{"formula": "OsGe", "sg": "P213", "xc": "Boltzmann equation in r2SCAN", "ratio of the best direction's lattice thermal conductivity to the worst's at 300 K by the Boltzmann equation in r2SCAN": 1.00, "lattice thermal conductivity in its worst direction at 300 K by the Boltzmann equation in r2SCAN [W/(m K)]": 9.07, "mean width of the phonons, as a share of their frequency, in r2SCAN at 300 K [%]": 0.7, "mean lattice thermal conductivity at 300 K by the Boltzmann equation in r2SCAN [W/(m K)]": 9.07}
{"formula": "tin ditelluride", "sg": "P-3m1, no. 164", "xc": "Boltzmann equation in r2SCAN+rVV10", "remark": "without scattering by electrons; metallic, and in good metals electrons carry most of the heat; the lattice part leaves out scattering by electrons, so may be too high", "ratio of the best direction's lattice thermal conductivity to the worst's at 300 K by the Boltzmann equation in r2SCAN": 4.68, "lattice thermal conductivity in its worst direction at 300 K by the Boltzmann equation in r2SCAN [W/(m K)]": 0.72, "mean lattice thermal conductivity at 300 K by the Boltzmann equation in r2SCAN [W/(m K)]": 2.48}
{"formula": "ordered Mg0.75Hg0.25Se", "sg": "P-43m, no. 215", "xc": "Boltzmann equation in r2SCAN+rVV10", "ratio of the best direction's lattice thermal conductivity to the worst's at 300 K by the Boltzmann equation in r2SCAN": 1.00, "lattice thermal conductivity in its worst direction at 300 K by the Boltzmann equation in r2SCAN [W/(m K)]": 3.09, "mean width of the phonons, as a share of their frequency, in r2SCAN with dispersion forces at 300 K [%]": 1.8, "mean lattice thermal conductivity at 300 K by the Boltzmann equation in r2SCAN [W/(m K)]": 3.09}
{"formula": "AlGd3O", "sg": "Pm-3m, no. 221", "xc": "Boltzmann equation in r2SCAN+rVV10", "remark": "without scattering by electrons or spins; metallic, and in good metals electrons carry most of the heat; the lattice part leaves out scattering by electrons, so may be too high", "ratio of the best direction's lattice thermal conductivity to the worst's at 300 K by the Boltzmann equation in r2SCAN": 1.00, "lattice thermal conductivity in its worst direction at 300 K by the Boltzmann equation in r2SCAN [W/(m K)]": 7.97, "mean lattice thermal conductivity in r2SCAN with dispersion forces at 300 K [W/(m K)]": 7.97}